## GaAu in Pnma
r2SCAN results
DOS near EF (about ±0.4 eV): 0.241 states/eV per atom

## In2PSb in P-3m1, neutral P vacancy (site 1 of 2), 36-atom supercell
r2SCAN+SOC results
DOS near EF (about ±0.4 eV): 0.386 states/eV per atom

## CoHfSi in Pnma, biaxial ε∥ = +1%, (010) plane
r2SCAN results
DOS near EF (about ±0.4 eV): 0.638 states/eV per atom
E(ε) − E(0): 2.800 meV per atom
mean in-plane stress (negative in compression): 3.198 GPa

## Sc4GeSe3 in Pmmm
PBEsol results
DOS near EF (about ±0.4 eV): 0.419 states/eV per atom
relative energy E_rel (reference: I4/mmm ordering): 10.85 meV per atom

## PdRhLa2B2N2 in C222
r2SCAN results
DOS near EF (about ±0.4 eV): 0.299 states/eV per atom
relative energy E_rel (reference: P-4m2 ordering): -5.805 meV per atom

## Pb3Si4Ge in Pm
r2SCAN results
DOS near EF (about ±0.4 eV): 0.207 states/eV per atom
highest Γ-point phonon frequency of the simulation cell: 438.2 cm-1
formation energy referenced to the Pmm2 phases of Pb3Ge5 and Pb3Si5: 10.77 meV per atom

## Ru7Ir5 in P3m1
r2SCAN results
DOS near EF (about ±0.4 eV): 0.815 states/eV per atom

## antiperovskite InNi3N, Sc substitutional on In, 1 of 8 replaced
SCAN+rVV10 results
DOS near EF (about ±0.4 eV): 0.400 states/eV per atom

## InNb3 in Pm-3n, vanadium substitutional on In, 25% V doping
rev-vdW-DF2 results
DOS near EF (about ±0.4 eV): 1.084 states/eV per atom

## CrRhNi2 in F222, +1.2% biaxial strain in the (001) plane
LAK results
DOS near EF (about ±0.4 eV): 0.974 states/eV per atom
electron spin polarization in an energy window around EF: -28.14 %
largest local magnetic moment (spin contribution): 3.082 Bohr magnetons

## AlAuCaSr in Amm2, neutral native Ca interstitial, 24-atom supercell
HSE06 results
DOS near EF (about ±0.4 eV): 0.469 states/eV per atom

## Al2VTi in P4/mmm
rev-vdW-DF2 results
DOS near EF (about ±0.4 eV): 0.795 states/eV per atom

## L12 Pt3V, Nb substitutional on vanadium, 1 of 8 replaced
HSE06 results
DOS near EF (about ±0.4 eV): 0.427 states/eV per atom
electron spin polarization in an energy window around EF: 30.25 %
net magnetic moment of the simulation cell (spin only): 10.4 Bohr magnetons
largest local magnetic moment (spin contribution): 1.917 Bohr magnetons

## NiCu3Te4 in P-43m, Bi substitutional on Te, 1 of 16 replaced
PBEsol results
DOS near EF (about ±0.4 eV): 0.670 states/eV per atom

## NiCoV2Si2 in R-3m, neutral antisite vanadium on the Ni sublattice, 24-atom supercell
PBEsol results
DOS near EF (about ±0.4 eV): 0.855 states/eV per atom
net magnetic moment of the simulation cell (spin only): 0.000 Bohr magnetons
largest local magnetic moment (spin contribution): 0.000 Bohr magnetons

## In3Hg6Nb2Ta in Cmmm, at the lattice parameters of TaNb2Au6In3
optB88-vdW results
DOS near EF (about ±0.4 eV): 0.631 states/eV per atom

## AlGaFe6 in P4/mmm, Ge substitutional on Al, 1 of 4 replaced
r2SCAN+rVV10 results
DOS near EF (about ±0.4 eV): 0.428 states/eV per atom
electron spin polarization in an energy window around EF: -36.34 %
net magnetic moment of the simulation cell (spin only): 57.71 Bohr magnetons
largest local magnetic moment (spin contribution): 2.582 Bohr magnetons

## Nb3Ta2HfC6 in P4mm
LDA results
DOS near EF (about ±0.4 eV): 0.343 states/eV per atom

## NiPd in R-3m
optB88-vdW results
DOS near EF (about ±0.4 eV): 1.496 states/eV per atom
electron spin polarization in an energy window around EF: -62.43 %
largest local magnetic moment (spin contribution): 0.819 Bohr magnetons

## USbTe in P4/nmm, neutral antisite Sb on the Te sublattice, 24-atom supercell
LDA results
DOS near EF (about ±0.4 eV): 2.303 states/eV per atom
electron spin polarization in an energy window around EF: 82.92 %
net magnetic moment of the simulation cell (spin only): 18.87 Bohr magnetons
largest local magnetic moment (spin contribution): 2.289 Bohr magnetons

## ZnPt3Ba2Si4 in C222, Sr substitutional on Ba, 1 of 6 replaced
r2SCAN+SOC results
DOS near EF (about ±0.4 eV): 0.436 states/eV per atom

## WTaCN in P-6m2, neutral N vacancy, 32-atom supercell
r2SCAN results
DOS near EF (about ±0.4 eV): 0.309 states/eV per atom

## Ru6Cu2IrCo6 in Cm
GAM results
remark: not the ground state
DOS near EF (about ±0.4 eV): 1.310 states/eV per atom
electron spin polarization in an energy window around EF: -18.31 %
largest local magnetic moment (spin contribution): 1.844 Bohr magnetons

## Ni3PdFe5Mn in P4mm
LDA results
remark: doubtful
DOS near EF (about ±0.4 eV): 1.103 states/eV per atom
electron spin polarization in an energy window around EF: -30.90 %
largest local magnetic moment (spin contribution): 2.646 Bohr magnetons

## Al3MnY3SiGe in P-6, antiferromagnetic order between adjacent (10-11) planes
mBEEF results
DOS near EF (about ±0.4 eV): 0.335 states/eV per atom
largest local magnetic moment (spin contribution): 3.209 Bohr magnetons

## PtNiCo6 in P4/mmm, periodic 1/1 multilayer
HSE12 results
DOS near EF (about ±0.4 eV): 0.369 states/eV per atom
electron spin polarization in an energy window around EF: -49.05 %
largest local magnetic moment (spin contribution): 2.145 Bohr magnetons

## MoTiW2Se8 in Pmm2, [010]–[100] shear strain: +2.25%
HSE06 results
DOS near EF (about ±0.4 eV): 0.204 states/eV per atom

## Cu2Au13 in P-1
r2SCAN results
DOS near EF (about ±0.4 eV): 0.274 states/eV per atom

## orthorhombic VGdO3
PBEsol results
remark: not the ground state
DOS near EF (about ±0.4 eV): 0.891 states/eV per atom
electron spin polarization in an energy window around EF: 6.92 %
largest local magnetic moment (spin contribution): 6.864 Bohr magnetons

## Sn8Ge7Si in P3m1, neutral native Sn interstitial, 48-atom supercell
HSE06 results
DOS near EF (about ±0.4 eV): 0.121 states/eV per atom

## rock-salt scandium nitride
LDA results
DOS near EF (about ±0.4 eV): 0.045 states/eV per atom

## MoZrN2 in P-6m2, F substitutional on N (next to 3 Mo and 2 Zr), 1 of 16 replaced
HSE06 results
DOS near EF (about ±0.4 eV): 0.281 states/eV per atom